Calculated properties

According to DFT (PBEsol), MoNbV4 (F-43m) has a lowest optical-branch frequency at the BZ center (negative for an imaginary mode) of 192.2 1/cm, a λep of 0.182 and an electron MFP at room temperature of 11.28 nm.
At the PET-MAD-S 1.6 (machine-learned potential) level, MgSnF6 (P312) shows a lowest optical-branch frequency at the BZ center (negative for an imaginary mode) of 136.2 1/cm.
According to hybrid DFT (HSE06), Cu2ZrAs2 (P-3m1) has a lowest optical-branch frequency at the BZ center (negative for an imaginary mode) of 85.92 1/cm.
At the DFT (r2SCAN) level, Pd3Nb2O8 (P-1) (lattice parameters set to Cu3Nb2O8 values) shows a lowest optical-branch frequency at the BZ center (negative for an imaginary mode) of 103.6 1/cm.